* BaYAg4 (C2/m): DFT (PBEsol) density of states within about 0.4 eV of the Fermi energy 0.594 states/eV per atom, maximum phonon frequency at Γ (simulation cell) 159.7 cm-1
* Ga₂Cu₇Ca₃ (No. 12), Si replacing Ga (Si_Ga), substituted fraction x = 1/6: r2SCAN+SOC density of states within about 0.4 eV of the Fermi energy 0.444 states/eV per atom